DFT results

BaPdAl (space group P213) was studied in r²SCAN, where its energy above the hull (EAH) equals 2 meV per atom, its cohesion energy equals 3.89 eV atom⁻¹, its density of states at the Fermi level equals 0.64 per eV per atom, its band value of the electronic specific heat coefficient equals 4.56 mJ/(mol K²) and its crystallographic density Dx equals 5.40 g/cm3.

orthorhombic Au2InSr6 (space group Immm) was studied in r²SCAN, where its energy above the hull (EAH) equals 31 meV per atom, its cohesion energy equals 2.74 eV atom⁻¹, its density of states at the Fermi level equals 0.75 per eV per atom, its band value of the electronic specific heat coefficient equals 15.93 mJ/(mol K²), its crystallographic density Dx equals 5.14 g/cm3 and its formation energy E_f calculated with spin–orbit coupling (SOC) equals -0.521 eV atom⁻¹.

orthorhombic AlCaPd2 (space group Pmmn) was studied in r²SCAN, where its energy above the hull (EAH) equals 62 meV per atom, its cohesion energy equals 4.26 eV atom⁻¹, its density of states at the Fermi level equals 0.31 per eV per atom, its band value of the electronic specific heat coefficient equals 2.88 mJ/(mol K²) and its crystallographic density Dx equals 5.80 g/cm3.

monoclinic Mg8ScY2 (space group C2/m) was studied in r²SCAN, where its energy above the hull (EAH) equals 52 meV per atom, its cohesion energy equals 2.39 eV atom⁻¹, its density of states at the Fermi level equals 0.55 per eV per atom, its band value of the electronic specific heat coefficient equals 14.3 mJ/(mol K²) and its crystallographic density Dx equals 2.57 g/cm3.

cubic Mo3Nb (space group Fm-3m) was studied in r²SCAN, where its energy above the hull (EAH) equals 0.0 meV per atom, its cohesion energy equals 5.92 eV atom⁻¹, its density of states at the Fermi level equals 0.53 per eV per atom, its band value of the electronic specific heat coefficient equals 4.96 mJ/(mol K²) and its crystallographic density Dx equals 9.80 g/cm3.

tetragonal ordered Hf0.5Zr1.5Sb (space group P-4m2) was studied in r²SCAN, where its energy above the hull (EAH) equals 14 meV per atom, its cohesion energy equals 5.44 eV atom⁻¹, its density of states at the Fermi level equals 0.59 per eV per atom, its band value of the electronic specific heat coefficient equals 4.20 mJ/(mol K²), its crystallographic density Dx equals 8.57 g/cm3 and its formation energy E_f calculated with spin–orbit coupling (SOC) equals -0.683 eV atom⁻¹.

Within r²SCAN, Zr2IrCu (space group Fm-3m) is found to have an energy above the hull (EAH) of 90 meV per atom, a cohesion energy of 6.15 eV atom⁻¹, a density of states at the Fermi level of 0.78 per eV per atom, a band value of the electronic specific heat coefficient of 7.40 mJ/(mol K²), a crystallographic density Dx of 10.32 g/cm3 and a formation energy E_f calculated with spin–orbit coupling (SOC) of -0.552 eV atom⁻¹.

Within r²SCAN, cubic Al12La4Pt (space group Im-3m) is found to have an energy above the hull (EAH) of 76 meV per atom, a cohesion energy of 4.33 eV atom⁻¹, a density of states at the Fermi level of 0.22 per eV per atom, a band value of the electronic specific heat coefficient of 8.8 mJ/(mol K²), a crystallographic density Dx of 5.03 g/cm3 and a formation energy E_f calculated with spin–orbit coupling (SOC) of -0.535 eV atom⁻¹.